compound & symmetry & functional & result \\
\hline
SrHg2CdF8 & I-4m2 & r2SCAN & mean Bader charge (Sr) 1.72 e; mean Bader charge (Hg) 1.37 e; mean Bader charge (Cd) 1.54 e; mean Bader charge (F) -0.75 e \\
GaCs$_{3}$Ge$_{2}$O$_{7}$ & C2/c, No. 15 & r2SCAN & mean Bader charge (Cs) 0.87 e; mean Bader charge (Ga) 1.94 e; mean Bader charge (Ge) 2.42 e; mean Bader charge (O) -1.34 e \\